Calculated properties

PBEsol+D3 run on rhombohedral AsP (R3̄m, #166), sheet, 2-layer-thick film finished: surface electron affinity (EA) = 4.40 eV